Simulation summary

Task: estimate the r2SCAN+rVV10 result for Cs2Ti2BeAs4 (P4_2/mcm).
Answer: mass per unit volume 4.48 g/cm^3 and cohesive energy of the solid 3.79 eV per atom

Q: What does DFT-r2SCAN give for RhCuZn2 (I4/mmm)?
A: The mass per unit volume is 9.56 g/cm^3, the cohesive energy of the solid is 3.39 eV per atom and the density of states at the Fermi level is 0.25 per eV per atom.

Task: estimate the DFT-r2SCAN result for Rb2BaC4 (P-3m1).
Answer: mass per unit volume 3.16 g/cm^3, ΔE vs. competing phases 221 meV atom⁻¹ and cohesive energy of the solid 4.73 eV per atom

Task: estimate the DFT-PBEsol result for wurtzite zinc monosulfide (P6_3mc) (initialized in the wurtzite phase).
Answer: mass per unit volume 4.203 g/cm^3, mean nearest-neighbour (NN) spacing 2.320 angstrom, lattice constant a 3.784 angstrom, unit-cell parameter c 6.210 angstrom and minimum pair distance r_min around Zn sites 2.320 angstrom
In the lab, it shows a density of 4.089 g/cm³ (wurtzite 2H, X-ray density) and a = 3.82, c = 6.25 Å (wurtzite).

Task: estimate the DFT-r2SCAN result for K2Si2O5 (I213).
Answer: mass per unit volume 2.44 g/cm^3, ΔE vs. competing phases 84 meV atom⁻¹ and cohesive energy of the solid 5.46 eV per atom
Experiment gives K2Si2O5 (amorphous) a density of 2.468 g/cm³.

Task: estimate the DFT-r2SCAN result for ThMnC (P4_2/mmc).
Answer: mass per unit volume 9.13 g/cm^3, cohesive energy of the solid 5.91 eV per atom and density of states at the Fermi level 0.429 per eV per atom

Q: What does DFT-r2SCAN give for LiNiMnO4 (Imma)?
A: The mass per unit volume is 4.67 g/cm^3 and the cohesive energy of the solid is 4.64 eV per atom.

Task: estimate the DFT-r2SCAN result for BaO (baria) (R3m).
Answer: mass per unit volume 5.74 g/cm^3, ΔE vs. competing phases 47 meV atom⁻¹ and cohesive energy of the solid 5.15 eV per atom
In experiments on BaO (Fm-3m), the cohesive energy is 235 kcal/mol. In experiments on BaO (halite, Fm-3m), the density is 6.09 g/cm³ (calculated from molar volume).